First-principles data

formula & symmetry & functional & specific surface energy of the easiest face in its most favourable termination [J/m^2] & work function Φ for the most stable facet and termination [eV] \\
\hline
Ti3CO & C2/c & r²SCAN & 1.83 & 2.97 \\